[r²SCAN] TaRh3Co3Al (space group Amm2, no. 38): density of states within about 0.2 eV of the Fermi level = 0.804 states/eV per atom
[r²SCAN] IrRhNi2Al4 (space group R-3m, no. 166): density of states within about 0.2 eV of the Fermi level = 0.549 states/eV per atom
[HSE12s] Ni6GeAs (space group P4/mmm, no. 123), in the Ni6SnAs lattice: density of states within about 0.2 eV of the Fermi level = 0.421 states/eV per atom
[mBEEF] Ba2Zn2SiAl (space group P-6m2), on the lattice of Ba2Zn2SiSn: density of states within about 0.2 eV of the Fermi level = 0.537 states/eV per atom
[r²SCAN] Mn5ZnGa4 (space group P4/mmm, no. 123) (remark: doubtful): density of states within about 0.2 eV of the Fermi level = 0.473 states/eV per atom
[WC] HfTi2Zn (space group P4/mmm): density of states within about 0.2 eV of the Fermi level = 0.998 states/eV per atom
[WC] Y3PtZn2 (space group P-3m1), on the lattice of Sc3PtZn2: density of states within about 0.2 eV of the Fermi level = 0.590 states/eV per atom
[BEEF-vdW] MgHf2In3 (space group Cmmm, no. 65), (100) slab, d_slab = 6.2 Å: density of states within about 0.2 eV of the Fermi level = 0.760 states/eV per atom
[mBEEF] WNb2S4Se2 (space group P3m1, no. 156), (0001) biaxial strain, ε = +3%: density of states within about 0.2 eV of the Fermi level = 0.705 states/eV per atom
[r²SCAN] LiMgLa2Ir2Si4 (space group C222, no. 21): density of states within about 0.2 eV of the Fermi level = 0.561 states/eV per atom
[LDA] CoAg2Cu2Al5 (space group Cm, no. 8): density of states within about 0.2 eV of the Fermi level = 0.302 states/eV per atom
[HSE06] Pd3Ga2 (space group I4/mmm, no. 139): density of states within about 0.2 eV of the Fermi level = 0.264 states/eV per atom
[HSE06] W6InSn (space group Pm-3, no. 200): density of states within about 0.2 eV of the Fermi level = 0.417 states/eV per atom
[HISS] Ni5AgSn2 (space group Amm2, no. 38): density of states within about 0.2 eV of the Fermi level = 0.376 states/eV per atom
[LDA (VWN)] ZrAgAl (space group P-6m2): density of states within about 0.2 eV of the Fermi level = 0.712 states/eV per atom, mean Fermi velocity = 3.537 10⁵ m/s
[SCAN] Ag2InSnSb2 (space group R3m), -2.25% uniaxial strain along [0001], other dimensions held: density of states within about 0.2 eV of the Fermi level = 0.358 states/eV per atom
[PBEsol] V5CoSi2 (space group P-4m2, no. 115), under uniaxial strain of +3.6% in the [110] direction: density of states within about 0.2 eV of the Fermi level = 0.778 states/eV per atom, energy relative to the unstrained cell = 14.49 meV/atom, uniaxial stress, positive in tension = 10.58 GPa
[r²SCAN] famatinite Cu3SbS4: density of states within about 0.2 eV of the Fermi level = 0.145 states/eV per atom
[HSE06] Ti4C2GeZn (space group P-6m2, no. 187), in the Ti4C2GeSn lattice: density of states within about 0.2 eV of the Fermi level = 0.327 states/eV per atom
[LDA] Fe2Co3Cu3 (space group P-4m2, no. 115): density of states within about 0.2 eV of the Fermi level = 0.726 states/eV per atom, spin polarisation near the Fermi level = -50.78 %, largest spin moment on one atom = 2.489 μB
[MN15-L] Tl2AsBi (space group I-42d): density of states within about 0.2 eV of the Fermi level = 0.159 states/eV per atom
[optB86b-vdW] Pt2Fe5Pd3 (space group P2/m, no. 10): density of states within about 0.2 eV of the Fermi level = 0.649 states/eV per atom, spin polarisation near the Fermi level = -44.77 %, largest spin moment on one atom = 2.859 μB
[TM] NbMoSe3Te (space group P3m1, no. 156) (remark: doubtful: a missing or small moment may come from starting with too little spin, or none): density of states within about 0.2 eV of the Fermi level = 0.602 states/eV per atom, largest spin moment on one atom = 0.015 μB
[PBEsol] Al3B2P3Sb2 (space group R3m, no. 160): density of states within about 0.2 eV of the Fermi level = 0.156 states/eV per atom